Calculated properties

## MnZnO2 (P-4m2)
PBEsol+SOC results
remark: other calculations of this phase find no net moment
total magnetic moment per formula unit: 4.98 μB